Computed values

Calculations on SnZnCu2Se2Te2 (space group C2) (+0.75% uniaxial strain along [001]) with DFT (r2SCAN) yield a longest distance from Se to its first shell of neighbours of 2.613 Å and a mean transverse strain of -0.282 %.